Computed values

PET-OMat-S+D3(BJ) (machine-learned potential) run on HgCdS₂ [Cm] finished: volume of the unit cell = 409.0 Å³, number of formula units Z = 4